Sc3S2 (R-3m) | DFT-r2SCAN | isochoric heat capacity (50 K): 19.5 J/(mol K) | isochoric heat capacity (100 K): 60.0 J/(mol K) | isochoric heat capacity (200 K): 99.5 J/(mol K) | isochoric heat capacity (298 K): 112.0 J/(mol K) | isochoric heat capacity (600 K): 121.5 J/(mol K) | isochoric heat capacity (1000 K): 123.5 J/(mol K)
triclinic yttrium vanadium oxide (Y2V2O7) (P-1) | r2SCAN+U | isochoric heat capacity (50 K): 31 J/(mol K) | isochoric heat capacity (100 K): 88 J/(mol K) | isochoric heat capacity (200 K): 167 J/(mol K) | isochoric heat capacity (298 K): 209 J/(mol K) | isochoric heat capacity (600 K): 253 J/(mol K) | isochoric heat capacity (1000 K): 266 J/(mol K)
orthorhombic lanthanum tin sulfide (La2SnS5) (Pbam) | DFT-r2SCAN | isochoric heat capacity (50 K): 52.0 J/(mol K) | isochoric heat capacity (100 K): 117.6 J/(mol K) | isochoric heat capacity (200 K): 170.4 J/(mol K) | isochoric heat capacity (298 K): 185.6 J/(mol K) | isochoric heat capacity (600 K): 196.0 J/(mol K) | isochoric heat capacity (1000 K): 198.4 J/(mol K)
orthorhombic strontium magnesium molybdenum nitride (SrMg2MoN4) (Pmn21) | DFT-r2SCAN | isochoric heat capacity (50 K): 20.8 J/(mol K) | isochoric heat capacity (100 K): 57.6 J/(mol K) | isochoric heat capacity (200 K): 116.0 J/(mol K) | isochoric heat capacity (298 K): 148.0 J/(mol K) | isochoric heat capacity (600 K): 182.4 J/(mol K) | isochoric heat capacity (1000 K): 192.8 J/(mol K)
orthorhombic calcium aluminum silicide (Ca3Al2Si2) (Immm) | DFT-r2SCAN | isochoric heat capacity (50 K): 34.3 J/(mol K) | isochoric heat capacity (100 K): 94.5 J/(mol K) | isochoric heat capacity (200 K): 143.5 J/(mol K) | isochoric heat capacity (298 K): 158.9 J/(mol K) | isochoric heat capacity (600 K): 170.1 J/(mol K) | isochoric heat capacity (1000 K): 172.9 J/(mol K)
orthorhombic barium titanium sulfide (Ba2TiS4) (Pnma) | r2SCAN+rVV10 | isochoric heat capacity (50 K): 65.1 J/(mol K) | isochoric heat capacity (100 K): 111.3 J/(mol K) | isochoric heat capacity (200 K): 146.3 J/(mol K) | isochoric heat capacity (298 K): 159.6 J/(mol K) | isochoric heat capacity (600 K): 170.1 J/(mol K) | isochoric heat capacity (1000 K): 172.9 J/(mol K)
orthorhombic Al5P3Se3 (Pmm2) | DFT-r2SCAN | isochoric heat capacity (50 K): 52 J/(mol K) | isochoric heat capacity (100 K): 116 J/(mol K) | isochoric heat capacity (200 K): 199 J/(mol K) | isochoric heat capacity (298 K): 234 J/(mol K) | isochoric heat capacity (600 K): 263 J/(mol K) | isochoric heat capacity (1000 K): 271 J/(mol K)
Sr3Ga2P4 (C2/c) | DFT-r2SCAN | isochoric heat capacity (50 K): 63.9 J/(mol K) | isochoric heat capacity (100 K): 134.1 J/(mol K) | isochoric heat capacity (200 K): 190.8 J/(mol K) | isochoric heat capacity (298 K): 207.9 J/(mol K) | isochoric heat capacity (600 K): 220.5 J/(mol K) | isochoric heat capacity (1000 K): 223.2 J/(mol K)
monoclinic Mn2P2S7 (C2) | DFT-r2SCAN | isochoric heat capacity (50 K): 65 J/(mol K) | isochoric heat capacity (100 K): 130 J/(mol K) | isochoric heat capacity (200 K): 204 J/(mol K) | isochoric heat capacity (298 K): 234 J/(mol K) | isochoric heat capacity (600 K): 263 J/(mol K) | isochoric heat capacity (1000 K): 270 J/(mol K)
orthorhombic barium lanthanum indium sulfide (Ba2LaInS5) (Cmc21) | r2SCAN+rVV10 | isochoric heat capacity (50 K): 75.6 J/(mol K) | isochoric heat capacity (100 K): 144.9 J/(mol K) | isochoric heat capacity (200 K): 197.1 J/(mol K) | isochoric heat capacity (298 K): 211.5 J/(mol K) | isochoric heat capacity (600 K): 221.4 J/(mol K) | isochoric heat capacity (1000 K): 223.2 J/(mol K)
tetragonal Zr-Ni-Al compound ZrNi2Al5 (I4/mmm) | DFT-r2SCAN | isochoric heat capacity (50 K): 22.4 J/(mol K) | isochoric heat capacity (100 K): 84.8 J/(mol K) | isochoric heat capacity (200 K): 153.6 J/(mol K) | isochoric heat capacity (298 K): 176.0 J/(mol K) | isochoric heat capacity (600 K): 193.6 J/(mol K) | isochoric heat capacity (1000 K): 197.6 J/(mol K)
Zr9Mo4Fe (P63/mmc) | DFT-r2SCAN | isochoric heat capacity (50 K): 106 J/(mol K) | isochoric heat capacity (100 K): 239 J/(mol K) | isochoric heat capacity (200 K): 315 J/(mol K) | isochoric heat capacity (298 K): 333 J/(mol K) | isochoric heat capacity (600 K): 346 J/(mol K) | isochoric heat capacity (1000 K): 347 J/(mol K)
monoclinic cadmium zinc oxide (CdZn2O3) (Cc) | DFT-r2SCAN | isochoric heat capacity (50 K): 30.6 J/(mol K) | isochoric heat capacity (100 K): 60.0 J/(mol K) | isochoric heat capacity (200 K): 101.4 J/(mol K) | isochoric heat capacity (298 K): 122.4 J/(mol K) | isochoric heat capacity (600 K): 141.6 J/(mol K) | isochoric heat capacity (1000 K): 147.0 J/(mol K)
monoclinic Tb2OS2 (P21/c) | DFT-r2SCAN | isochoric heat capacity (50 K): 27.5 J/(mol K) | isochoric heat capacity (100 K): 63.0 J/(mol K) | isochoric heat capacity (200 K): 98.0 J/(mol K) | isochoric heat capacity (298 K): 110.5 J/(mol K) | isochoric heat capacity (600 K): 121.0 J/(mol K) | isochoric heat capacity (1000 K): 123.5 J/(mol K)
tetragonal rubidium manganese hydride (Rb2MnH5) (P4/mmm) | DFT-r2SCAN | isochoric heat capacity (50 K): 45.6 J/(mol K) | isochoric heat capacity (100 K): 66.4 J/(mol K) | isochoric heat capacity (200 K): 92.8 J/(mol K) | isochoric heat capacity (298 K): 117.6 J/(mol K) | isochoric heat capacity (600 K): 162.4 J/(mol K) | isochoric heat capacity (1000 K): 183.2 J/(mol K)
triclinic Rb2Cu(H2P2O7)2·2H2O (P-1) | DFT-r2SCAN | isochoric heat capacity (50 K): 112 J/(mol K) | isochoric heat capacity (100 K): 211 J/(mol K) | isochoric heat capacity (200 K): 341 J/(mol K) | isochoric heat capacity (298 K): 434 J/(mol K) | isochoric heat capacity (600 K): 589 J/(mol K) | isochoric heat capacity (1000 K): 673 J/(mol K)